Computed values

formula, space group, functional, result
tetragonal YC2, -, r²SCAN+rVV10, unit cell volume 82.80 Å³; number of atoms in the cell 6; volume per atom 13.80 Å³
cubic Cs2AgTlCl6, -, r²SCAN+SOC, unit cell volume 1191 Å³; number of atoms in the cell 40; volume per atom 29.79 Å³
Pb3Si, "P-4m2, no. 115", DFT-r2SCAN, unit cell volume (4 atoms) 142.7 Å³
CdZnSe2, R3m, DFT-PBEsol, "unit cell volume (hexagonal axes, 12 atoms) 302.8 Å³; volume per atom 25.24 Å³"
AlBN2, "R3m, no. 160", DFT-PBEsol, "unit cell volume (hexagonal axes, Z = 3) 98.36 Å³"
Zr6C3N2, "C2/m, no. 12", DFT-r2SCAN, unit cell volume (22 atoms) 305.5 Å³; volume per atom 13.89 Å³
Sr2GeO4, "Ama2, no. 40", rigid-ion Morse (force field), unit cell volume 454.4 Å³; number of formula units Z 4
Ca4Au4Sb3As, Imm2, PET-OMat-S (machine-learned potential), unit cell volume (24 atoms) 604.4 Å³
Pd5Ga3, "Pbam, no. 55", DFT-r2SCAN, unit cell volume 233.0 Å³; number of atoms in the cell 16; volume per atom 14.56 Å³
Ag2AlBSe4, "I-4, no. 82", PET-OMAD-S (machine-learned potential), unit cell volume (16 atoms) 340.9 Å³
In2BAsSb2, "I-4m2, no. 119", DFT (LDA), unit cell volume 310.1 Å³; number of atoms in the cell 12; volume per atom 25.84 Å³
NaSc2BiO6, "R3, no. 146", DFT (LDA), "unit cell volume (hexagonal axes, 30 atoms) 370.0 Å³; volume per atom 12.33 Å³"
Ga, Cmce, DFT-r2SCAN, unit cell volume 153.6 Å³; number of atoms in the cell 8; volume per atom 19.20 Å³
La6Au2C, P21/c, DFT-r2SCAN, unit cell volume (18 atoms) 544.3 Å³
K2VI5, "C2, no. 5", r²SCAN+U+rVV10, unit cell volume 724.3 Å³; number of atoms in the cell 16; volume per atom 45.27 Å³
Cs2LiVS4, "Fddd, no. 70", DFT-PBE, unit cell volume 2068 Å³; number of atoms in the cell 64; volume per atom 32.31 Å³